Within r²SCAN, Li1 Pd3 (Pm-3m, cubic) is found to have a cell volume (4 atoms) of 56.92 Å³ and a volume per atom of 14.23 Å³. Within r²SCAN, Ga1 Hf1 Pd1 Ru1 (I-4m2, tetragonal) is found to have a cell volume of 124.7 Å³ and a number of atoms in the cell of 8. Within MACE-MPA-0 (machine-learned potential), Ag1 Au2 Pt3 (C2, monoclinic) is found to have a cell volume of 199.9 Å³, a number of formula units Z of 2 and a volume per atom of 16.66 Å³. Within PET-OMat-S (machine-learned potential), LaYRhPd (Amm2) is found to have a cell volume (Z = 2) of 186.5 Å³. Within r²SCAN, V2Rh5Ge (P4/mmm) is found to have a cell volume (Z = 1) of 108.5 Å³. HfRhSi (P-62m) was studied in MACE-MPA-0 (machine-learned potential), where its cell volume equals 143.1 Å³ and its number of formula units Z equals 3. F5 S1 Se1 Si1 (Cm, monoclinic) was studied in rVV10, where its cell volume (Z = 2) equals 246.8 Å³. Fr1 Po6 Sn2 Tl1 (P1, triclinic) was studied in r²SCAN, where its cell volume equals 443.5 Å³, its number of atoms in the cell equals 10 and its volume per atom equals 44.35 Å³. Within r²SCAN, Al1 F6 Li1 Mg1 (P312, trigonal) is found to have a cell volume (Z = 1) of 87.75 Å³. Pb4C3Ge (Cm) was studied in GGA-PBE, where its cell volume equals 338.6 Å³ and its number of atoms in the cell equals 16. Al1 C2 V4 Zn1 (P-6m2, hexagonal) was studied in GGA-PBEsol, where its cell volume equals 93.40 Å³ and its number of formula units Z equals 1. Mg4 S1 Se1 Te2 (P-4m2, tetragonal) was studied in SevenNet-l3i5 (machine-learned potential), where its cell volume equals 235.1 Å³ and its number of formula units Z equals 1. Mg3 Se4 Zn1 (P-43m, cubic) was studied in HSEsol, where its cell volume equals 199.7 Å³ and its number of formula units Z equals 1. Within PBE+D3, As2 Ga3 P1 (Imm2, orthorhombic) is found to have a cell volume (Z = 2) of 271.1 Å³. Within MEAM (force field), MoPt2-type VNi2 (remark: doubtful: it relaxed to a cell whose proportions differ from the given one's by over 8%) is found to have a cell volume of 72.85 Å³ and a number of atoms in the cell of 6. Cs2 Cu1 Nb1 S4 (Fddd, orthorhombic) was studied in r²SCAN+rVV10, where its cell volume (64 atoms) equals 1907 Å³ and its volume per atom equals 29.80 Å³. Within r²SCAN+rVV10, Sb1 Zr1 (P63/mmc, hexagonal) is found to have a cell volume (4 atoms) of 101.1 Å³. Within r²SCAN, SrIn2P2 (P63/mmc) is found to have a cell volume of 264.1 Å³ and a number of atoms in the cell of 10. Au1 La1 O2 (P63/mmc, hexagonal) was studied in r²SCAN, where its cell volume (Z = 2) equals 155.1 Å³. As1 Os1 Po1 (P21/c, monoclinic) was studied in r²SCAN, where its cell volume (12 atoms) equals 257.0 Å³. Within PET-OMat-S (machine-learned potential), Hg1 S4 Se2 Zn5 (P3m1, trigonal) is found to have a cell volume (Z = 1) of 268.5 Å³. Within SevenNet-l3i5+D3(BJ) (machine-learned potential), In4 S1 Se1 Te2 (P3m1, trigonal) is found to have a cell volume (8 atoms) of 255.6 Å³ and a volume per atom of 31.94 Å³. Within GGA-PBEsol, Ge4 S3 Sn1 Te2 (R3m, rhombohedral) is found to have a cell volume (hexagonal axes) of 685.4 Å³, a number of atoms in the cell of 30 and a volume per atom of 22.85 Å³. Cu2 Ir2 Ru3 (R-3m, rhombohedral) was studied in r²SCAN, where its cell volume (hexagonal axes, Z = 3) equals 280.2 Å³. Ag16Be8Ge7RuO32 (I-4) was studied in HSE, where its cell volume (Z = 2) equals 1526 Å³. TaMo3CN (Cm) was studied in GGA-PBEsol, where its cell volume (12 atoms) equals 148.1 Å³. HfSiTe (P4/nmm) was studied in rev-vdW-DF2, where its cell volume equals 131.6 Å³ and its number of formula units Z equals 2. Within vdW-DF-C09, B3 zinc oxide is found to have a cell volume (8 atoms) of 94.38 Å³ and a volume per atom of 11.80 Å³. Within GGA-PBEsol, Mg1 O4 Si1 Zn1 (I212121, orthorhombic) is found to have a cell volume (28 atoms) of 317.3 Å³. RhCuAl2 (P4/mmm) was studied in r²SCAN, where its cell volume (Z = 1) equals 52.86 Å³. Within GGA-PBEsol, C1 N4 Nb1 Ti4 (I4/mmm, tetragonal) is found to have a cell volume (Z = 2) of 193.8 Å³. Al1 Ga1 S3 (Cmc21, orthorhombic) was studied in PET-OMAD-S+D3(BJ) (machine-learned potential), where its cell volume equals 369.1 Å³ and its number of atoms in the cell equals 20.